We ran LDA on ordered K0.5Rb0.5AlSi [#99] and found that its cell volume V (6 atoms) is 146.0 Å³.